{"formula": "At2 Dy2 Si1", "sg": "R-3m", "xc": "r²SCAN+rVV10", "effective mass of holes in the a–b plane [mₑ]": 0.47, "hole effective mass along the c axis [mₑ]": 4.2}
{"formula": "Na2AgCaBr5", "sg": "Cmc21", "xc": "r²SCAN+rVV10", "hole effective mass along the c axis [mₑ]": 2.8, "effective mass of holes in the a direction [mₑ]": 3.0, "m_h* (∥ b) [mₑ]": 35}
{"formula": "C13H9CdN5S5", "sg": "P-1", "xc": "r²SCAN+rVV10", "hole effective mass at 11° from the a axis [mₑ]": 16, "effective mass of holes at 10° to the ac-plane normal [mₑ]": 18, "m_h* (8° from c*) [mₑ]": 41}
{"formula": "Ce1 Rb2 Sc1 Se4", "sg": "P2/m", "xc": "r²SCAN+rVV10", "m_h* (∥ b) [mₑ]": 19}
{"formula": "Mg3Cr2O8", "sg": "C2221", "xc": "r²SCAN+U", "hole effective mass along the c axis [mₑ]": 8.5, "effective mass of holes in the a direction [mₑ]": 21, "m_h* (∥ b) [mₑ]": 30}
{"formula": "Al1 Ni1 S7 Y3", "sg": "P6_3", "xc": "r2SCAN meta-GGA", "effective mass of holes in the a–b plane [mₑ]": 2.2, "hole effective mass along the c axis [mₑ]": 3.9}
{"formula": "C10H6N4O4", "sg": "P2_1/c", "xc": "r²SCAN+rVV10", "m_h* (∥ b) [mₑ]": 2.2, "effective mass of holes in the a direction [mₑ]": 10}
{"formula": "Ba3 Ge6 N4 O9", "sg": "P3", "xc": "r2SCAN meta-GGA", "effective mass of holes in the a–b plane [mₑ]": 11, "hole effective mass along the c axis [mₑ]": 14}